r2SCAN+rVV10 predicts that the (010) surface of Hg2InBi5 (Cm) has a vacuum work function of 4.12 eV.

r2SCAN meta-GGA predicts that the (112) surface plane of BiIn₂Pt₉ (#123) has a vacuum work function of 4.84 eV.

HSE06 hybrid DFT predicts that the (10-10) surface of Sc2C (P-3m1) (14.2 Å film) has a vacuum work function of 2.91 eV.

r2SCAN meta-GGA gives the (011) surface plane of CuCo₂Y₂ (#71) (Cu-terminated, with Co beneath) a vacuum work function of 3.83 eV.

r2SCAN meta-GGA predicts that the (001) surface plane of La₅As₄H (#87) has a vacuum work function of 2.80 eV.

r2SCAN+rVV10 predicts that the (110) surface plane of Heusler SnPd₂Mn (8.9-Å-thick slab) has a vacuum work function of 4.48 eV.

r2SCAN meta-GGA predicts that the (101) surface plane of NiV₈ (#139) (spin-restricted) has a vacuum work function of 3.76 eV.

r2SCAN meta-GGA predicts that the (100) surface plane of D03 SnCu₃ (terminated by half a plane of Cu, with CuSn beneath) has a vacuum work function of 4.47 eV.

r2SCAN meta-GGA gives the (001) surface of YCr2Si2 (I4/mmm) (ending in Y over Si) a vacuum work function of 2.81 eV.

r2SCAN meta-GGA gives the (001) surface plane of Sn₃CoMn₂ (#65) (terminated by 2 Sn, with Mn₂CoSn beneath) a vacuum work function of 4.48 eV.

r2SCAN meta-GGA gives the (130) surface of La4HfN5 (I4) (ending in N over La4HfN3) a vacuum work function of 1.50 eV.

r2SCAN meta-GGA predicts that the (101) surface of Cu3Si (I4/mmm) (ending in Cu over Si) has a vacuum work function of 4.19 eV.